With Stillinger-Weber (force field), we obtain for Cd1 Hg2 Te3 (space group Cc) a unit cell volume of 811.0 Å³ and a number of atoms in the cell of 24.
Calculations on Cs1 Ge2 K1 Pd1 (space group P6̄m2) with MACE-MPA-0 (machine-learned potential) yield a unit cell volume of 215.8 Å³ and a number of atoms in the cell of 5.
With DFT (PBEsol), we obtain for Cs2AgRhCl6 (space group Fm-3m) a unit cell volume (Z = 4) of 1005 Å³.
Calculations on Cu1 O5 Pd1 Sr2 (space group Cmc2₁) with r²SCAN+U yield a unit cell volume of 470.5 Å³, a number of formula units Z of 4 and a volume per atom of 13.07 Å³.
With DFT (PBEsol), we obtain for Nb1 O1 S1 (space group Cmmm) a unit cell volume (Z = 4) of 181.9 Å³.
With r2SCAN meta-GGA, we obtain for TaRuCoAl (space group Pmmm) a unit cell volume (4 atoms) of 56.11 Å³ and a volume per atom of 14.03 Å³.
Calculations on ScZrTc (space group I4mm) with r²SCAN+rVV10 yield a unit cell volume of 119.0 Å³ and a number of formula units Z of 2.
Calculations on B1 Be2 F2 O3 Rb1 (space group R32) with M06-SX yield a unit cell volume (hexagonal axes, 27 atoms) of 329.5 Å³.
With r²SCAN+rVV10, we obtain for Ba1 S2 Sn1 (space group P2₁/c) a unit cell volume (Z = 4) of 460.8 Å³.
With rVV10, we obtain for NbMoS3Se (space group P3m1) a unit cell volume of 119.7 Å³ and a number of formula units Z of 1.
With r2SCAN meta-GGA, we obtain for Ba1 O5 Ra2 Zr1 (space group P4/mmm) a unit cell volume of 170.0 Å³ and a number of atoms in the cell of 9.
Calculations on YAu8In (space group Pm) with DFT (PBE) yield a unit cell volume (Z = 1) of 192.2 Å³.